Calculations on Cu13Mg6Co4Sb3O26 in R3 with r2SCAN+U yield a volume of 11.3 Å³/atom. With r2SCAN, we obtain for rhombohedral Fe3Al13 in R3c, rhombohedral a volume of 14.3 Å³/atom.